Simulation summary

* Cu6Al5 [Cmmm]: r2SCAN, harmonic, at constant volume harmonic heat capacity at 298 K by r2SCAN 250 J/(mol K)
* W$_{50}$B$_{27}$Ta$_{15}$Si$_8$ amorphous alloy: r2SCAN meta-GGA (remark: a learned potential made the glass) vibrational entropy at 300 K 3.37 k_B per atom, zero-point energy 49.5 meV/atom
* Hf$_6$RuTe$_2$ [P$\bar{6}$2m, No. 189]: r2SCAN meta-GGA energy above hull 68 meV/atom, cohesive energy 5.96 eV/atom, states at Fermi level 0.50 per eV per atom, unenhanced Sommerfeld coefficient 10.53 mJ/(mol K²), density 12.61 g/cm³, formation energy with spin-orbit coupling -0.510 eV/atom
* Y$_4$AsP$_2$S [P2/m, No. 10]: r2SCAN meta-GGA energy above hull 6 meV/atom, cohesive energy 5.65 eV/atom, states at Fermi level 0.20 per eV per atom, unenhanced Sommerfeld coefficient 3.76 mJ/(mol K²), density 4.75 g/cm³
* TaCoSi [P2$_1$/m, No. 11]: r2SCAN meta-GGA energy above hull 43 meV/atom, cohesive energy 6.42 eV/atom, states at Fermi level 0.33 per eV per atom, unenhanced Sommerfeld coefficient 2.31 mJ/(mol K²), density 11.34 g/cm³, formation energy with spin-orbit coupling -0.634 eV/atom
* CoNi$_7$Si$_8$ [P$\bar{1}$, No. 2]: r2SCAN, harmonic, at constant volume harmonic heat capacity at 298 K by r2SCAN 344 J/(mol K)
* Ce$_4$Mg$_5$Ge$_6$ [Cmc2$_1$, No. 36]: r2SCAN meta-GGA energy above hull 0.0 meV/atom, cohesive energy 3.88 eV/atom, states at Fermi level 0.25 per eV per atom, unenhanced Sommerfeld coefficient 8.8 mJ/(mol K²), density 5.15 g/cm³
* Ag$_2$Au$_9$Zn$_4$ [P$\bar{3}$m1, No. 164]: r2SCAN meta-GGA energy above hull 64 meV/atom, cohesive energy 2.93 eV/atom, states at Fermi level 0.28 per eV per atom, unenhanced Sommerfeld coefficient 10.1 mJ/(mol K²), density 14.21 g/cm³, formation energy with spin-orbit coupling -0.102 eV/atom
* Ba$_2$VO$_3$F [Pmmn, No. 59]: r2SCAN+U vibrational entropy (50 K) 16.1 J/(mol K), vibrational entropy (100 K) 56.0 J/(mol K), vibrational entropy (200 K) 129.5 J/(mol K), vibrational entropy (298 K) 185.5 J/(mol K), vibrational entropy (600 K) 297.5 J/(mol K), vibrational entropy (1000 K) 384.3 J/(mol K)
* ZnGaAlTe$_4$ [I$\bar{4}$, No. 82]: r2SCAN+rVV10 vibrational entropy (50 K) 46.9 J/(mol K), vibrational entropy (100 K) 114.1 J/(mol K), vibrational entropy (200 K) 212.1 J/(mol K), vibrational entropy (298 K) 276.5 J/(mol K), vibrational entropy (600 K) 395.5 J/(mol K), vibrational entropy (1000 K) 483.7 J/(mol K)
* WMoSi2 [P-6m2]: PBEsol+DMFT electronic heat capacity coefficient γ 3.540 mJ/(mol K²)
* Mg$_3$PdAl$_3$Si$_2$ [P$\bar{6}$2m, No. 189]: r2SCAN meta-GGA energy above hull 0.0 meV/atom, cohesive energy 3.59 eV/atom, states at Fermi level 0.18 per eV per atom, unenhanced Sommerfeld coefficient 3.87 mJ/(mol K²), density 3.41 g/cm³
* MoMn$_2$Al [Fm$\bar{3}$m, No. 225]: PBEsol+DMFT electronic heat capacity coefficient γ 37.780 mJ/(mol K²)
* AuSn with Pd on 5 of 10 Au sites and In on 2 of 10 Sn sites: r2SCAN meta-GGA volume change on forming from the elements -2.43 %, heat of formation -0.401 eV/atom, energy above competing phases -0.0050 eV/atom
* Co$_4$Ni$_7$Cu [P$\bar{3}$m1, No. 164]: r2SCAN meta-GGA energy above hull 29 meV/atom, cohesive energy 4.60 eV/atom, states at Fermi level 0.93 per eV per atom, unenhanced Sommerfeld coefficient 26.4 mJ/(mol K²), density 9.24 g/cm³
* Sc$_6$Mg$_5$Ge [Cmmm, No. 65]: r2SCAN meta-GGA energy above hull 62 meV/atom, cohesive energy 3.22 eV/atom, states at Fermi level 0.79 per eV per atom, unenhanced Sommerfeld coefficient 22.3 mJ/(mol K²), density 2.90 g/cm³
* Ti$_4$MnAl$_3$ [P4/mmm, No. 123], double counting: fixed, bands: r2scan, kelvin: 600: r2SCAN+DMFT at 600 K with a fixed double counting magnetic ions' share of the states at the poorer edge of the gap by DMFT, taken as 0 if there is no gap or a wide band sets it 0.00 %, electronic heat capacity coefficient by DMFT 56.8 mJ/(mol K²)
* YbMo2Al4 [I4/mmm]: r2SCAN meta-GGA energy above hull 25 meV/atom, cohesive energy 4.32 eV/atom, states at Fermi level 0.99 per eV per atom, unenhanced Sommerfeld coefficient 16.31 mJ/(mol K²), density 6.57 g/cm³
* Sr2Ag5Sn3 [Ibam]: r2SCAN meta-GGA energy above hull 45 meV/atom, cohesive energy 3.09 eV/atom, states at Fermi level 0.36 per eV per atom, unenhanced Sommerfeld coefficient 8.5 mJ/(mol K²), density 7.14 g/cm³, formation energy with spin-orbit coupling -0.319 eV/atom
* Ca$_2$Nb$_2$O$_7$ [C2/m, No. 12]: r2SCAN meta-GGA isochoric heat capacity (50 K) 34 J/(mol K), isochoric heat capacity (100 K) 94 J/(mol K), isochoric heat capacity (200 K) 172 J/(mol K), isochoric heat capacity (298 K) 210 J/(mol K), isochoric heat capacity (600 K) 253 J/(mol K), isochoric heat capacity (1000 K) 266 J/(mol K); vs experiment: Ca2Nb2O7 (phase not stated): heat capacity 218.1 J/(mol K) (298.15 K)
* La$_2$Ir$_2$Zn$_3$ [C2/m, No. 12]: r2SCAN meta-GGA energy above hull 16 meV/atom, cohesive energy 4.39 eV/atom, states at Fermi level 0.49 per eV per atom, unenhanced Sommerfeld coefficient 8.12 mJ/(mol K²), density 10.05 g/cm³, formation energy with spin-orbit coupling -0.590 eV/atom
* beta-MoGe$_2$ [I4/mmm, No. 139]: PBEsol+DMFT electronic heat capacity coefficient γ 1.302 mJ/(mol K²)
* La4SbP3 [Pmmm]: r2SCAN+rVV10 energy above hull 46 meV/atom, cohesive energy 5.49 eV/atom, states at Fermi level 0.04 per eV per atom, unenhanced Sommerfeld coefficient 0.72 mJ/(mol K²), density 5.43 g/cm³, formation energy with spin-orbit coupling -1.701 eV/atom
* BiU$_3$O$_4$ [P4/mmm, No. 123]: r2SCAN+U energy above hull 4 meV/atom, states at Fermi level 0.37 per eV per atom, unenhanced Sommerfeld coefficient 7.04 mJ/(mol K²), density 11.17 g/cm³, states at Fermi level with spin-orbit coupling 0.46 per eV per atom
* MgNi$_2$Ge$_2$ [I4/mmm, No. 139]: r2SCAN meta-GGA energy above hull 101 meV/atom, cohesive energy 3.98 eV/atom, states at Fermi level 0.52 per eV per atom, unenhanced Sommerfeld coefficient 6.10 mJ/(mol K²), density 6.31 g/cm³
* Sc$_3$TiN$_4$ [Pm$\bar{3}$m, No. 221], element: Ti: r2SCAN, harmonic, at constant volume harmonic heat capacity at 298 K by r2SCAN 148.0 J/(mol K)
* Y$_3$Pd$_5$ [P$\bar{6}$2m, No. 189]: r2SCAN meta-GGA energy above hull 25 meV/atom, cohesive energy 5.01 eV/atom, states at Fermi level 0.49 per eV per atom, unenhanced Sommerfeld coefficient 9.12 mJ/(mol K²), density 8.23 g/cm³
* Sc$_2$Co$_3$Ir [R$\bar{3}$m, No. 166]: r2SCAN meta-GGA energy above hull 18 meV/atom, cohesive energy 5.39 eV/atom, states at Fermi level 0.73 per eV per atom, unenhanced Sommerfeld coefficient 10.32 mJ/(mol K²), density 8.75 g/cm³, formation energy with spin-orbit coupling -0.495 eV/atom
* NiPtCrO$_6$ [P$\bar{3}$1c, No. 163]: r2SCAN+U energy above hull 173 meV/atom, states at Fermi level 0.33 per eV per atom, unenhanced Sommerfeld coefficient 7.11 mJ/(mol K²), density 7.34 g/cm³, formation energy with spin-orbit coupling -1.123 eV/atom
* CuGaP [Pmm2, No. 25]: PET-MAD, harmonic, on a structure that the potential relaxed and DFT didn't ratio of the lowest phonon gap's upper edge to its lower (1 if there is no gap) by a learned potential 1.13, zero-point energy by a learned potential 39.5 meV per atom, vibrational entropy at 298 K by a learned potential 88.2 J/(mol K)
* Sc$_3$PdPt$_2$Ga$_3$ [P$\bar{6}$2m, No. 189]: r2SCAN meta-GGA energy above hull 0.0 meV/atom, cohesive energy 5.09 eV/atom, states at Fermi level 0.58 per eV per atom, unenhanced Sommerfeld coefficient 12.42 mJ/(mol K²), density 9.04 g/cm³, formation energy with spin-orbit coupling -1.076 eV/atom
* TiBe$_2$C$_2$ [P$\bar{3}$m1, No. 164], at: M: r2SCAN, harmonic, at constant volume harmonic heat capacity at 298 K by r2SCAN 72.5 J/(mol K)